First-principles data

Calculations on Y3RhIr2Sn3 (P-62m) with r2SCAN yield an yttrium 4d density of states at the Fermi energy per eV per yttrium atom of 0.49, a rhodium 4d density of states at the Fermi energy per eV per rhodium atom of 0.40, an iridium 5d density of states at the Fermi energy per eV per iridium atom of 0.45, a tin 5s density of states at the Fermi energy per eV per tin atom of 0.014 and a tin 5p density of states at the Fermi energy per eV per tin atom of 0.44.